Calculated properties

r2SCAN+SOC predicts that YCo$_2$P$_2$ [I4/mmm, tetragonal] has a mean density of states in a window of roughly ±0.2 eV centred on E$_F$ of 0.311 states/eV per atom, a largest on-site spin moment of 0.833 μB and a magnitude of the largest atomic orbital magnetic moment of 0.030 μB. HSE predicts that Pb2TiBiSe6 [R-3] (-3% biaxial strain in the (0001) plane, other dimensions held) has a mean density of states in a window of roughly ±0.2 eV centred on E$_F$ of 0.343 states/eV per atom. SCAN+rVV10 gives Ta4Mo3 [C2/m] a mean density of states in a window of roughly ±0.2 eV centred on E$_F$ of 0.671 states/eV per atom. HSE gives Nb$_4$CuSn [I422, tetragonal] a mean density of states in a window of roughly ±0.2 eV centred on E$_F$ of 0.599 states/eV per atom, a polycrystalline shear modulus in the Voigt-Reuss-Hill approximation of 89.61 GPa, an E$_{VRH}$ of 230.2 GPa, an elastic stiffness c11 of 266.6 GPa, an elastic stiffness c12 of 148.1 GPa and an elastic stiffness c13 of 116.2 GPa. GGA-PBEsol gives NaCl-type indium antimonide (at 1 gigapascals) a mean density of states in a window of roughly ±0.2 eV centred on E$_F$ of 0.607 states/eV per atom and a Fermi-surface average of v$_F$ of 10.23 10⁵ m/s. BLYP gives AlB$_2$N$_2$As [P3m1, trigonal] a mean density of states in a window of roughly ±0.2 eV centred on E$_F$ of 0.019 states/eV per atom. HSE gives a thin (10$\bar{1}$0)-oriented layer of MoPd$_5$ (film thickness ca. 8 Å, Miller–Bravais indices {11-20} in the underlying hexagonal lattice) a mean density of states in a window of roughly ±0.2 eV centred on E$_F$ of 0.512 states/eV per atom. MS-PBEl gives IrPt$_4$ [I4/m, tetragonal] a mean density of states in a window of roughly ±0.2 eV centred on E$_F$ of 1.452 states/eV per atom. LDA gives PtSeTe [P3m1] a mean density of states in a window of roughly ±0.2 eV centred on E$_F$ of 0.460 states/eV per atom. vdW-DF2 gives the (10-10) surface of Sc4PdNi2Zn [R-3m] (6.5 Å film) a mean density of states in a window of roughly ±0.2 eV centred on E$_F$ of 0.875 states/eV per atom. r²SCAN predicts that a (0001)-oriented Cs$_2$TaBr$_6$ surface [P$\bar{3}$m1, trigonal] (6.3 Å thick) has a mean density of states in a window of roughly ±0.2 eV centred on E$_F$ of 1.236 states/eV per atom. r²SCAN predicts that Nb$_5$Ga [P2/m, monoclinic] (uniaxially strained by -0.75% along [100]) has a mean density of states in a window of roughly ±0.2 eV centred on E$_F$ of 0.855 states/eV per atom. HSE predicts that Lu4FeMg3 [P4/mmm] has a mean density of states in a window of roughly ±0.2 eV centred on E$_F$ of 0.350 states/eV per atom. HSE predicts that a thin (110)-oriented layer of MnFeAl$_2$ (thickness of about 8 Å, with substitution of the outermost Fe by Co) has a mean density of states in a window of roughly ±0.2 eV centred on E$_F$ of 0.335 states/eV per atom, a spin polarisation of the electronic states near the Fermi level of -7.53 % and a largest on-site spin moment of 3.876 μB. LAK predicts that VAuGa [P$\bar{6}$2m, hexagonal] (constrained to the VIrGa lattice) has a mean density of states in a window of roughly ±0.2 eV centred on E$_F$ of 0.785 states/eV per atom, a spin polarisation of the electronic states near the Fermi level of 66.87 % and a largest on-site spin moment of 2.148 μB. HSE gives Gd2Au2In [P4/mbm] a mean density of states in a window of roughly ±0.2 eV centred on E$_F$ of 0.423 states/eV per atom and a largest on-site spin moment of 7.189 μB.